HSE12s run on Tl3Pt2 [#164] finished: volume of the conventional unit cell (5 atoms) = 110.1 Å³
B3LYP run on matlockite-type BiOI (remark: it relaxed far from the starting structure) finished: cell volume = 233.8 Å³, number of atoms in the cell = 6
r2SCAN run on Y3MoN5 [C2/m] finished: unit-cell volume = 2134 Å³, number of formula units Z = 16, volume per atom = 14.82 Å³
rVV10 run on YPbSbI2 [P-6m2] finished: volume of the unit cell = 253.4 Å³, number of atoms in the cell = 5
LDA run on GaScY2N4 [#166] finished: volume of the conventional unit cell (hexagonal axes) = 287.2 Å³, number of formula units Z = 3
r2SCAN run on Sc2HfAgN [P4/mmm] finished: cell volume V (5 atoms) = 85.45 Å³
HSE06 run on beta-YF3 finished: cell volume V (Z = 4) = 197.9 Å³
PBE run on NbTaAl4 [Imma] finished: unit cell volume (24 atoms) = 390.2 Å³
r2SCAN run on TmPd15In4 [P4/mmm] finished: conventional cell volume = 323.2 Å³, number of formula units Z = 1
r2SCAN run on PaY6O12 [#148] finished: unit cell volume (hexagonal axes, 57 atoms) = 810.5 Å³
PET-MAD-S 1.6 (machine-learned potential) run on perovskite TiHgO3 [#167] finished: cell volume (hexagonal axes, Z = 6) = 343.5 Å³
LDA run on face-centered cubic Ru finished: unit-cell volume (4 atoms) = 52.72 Å³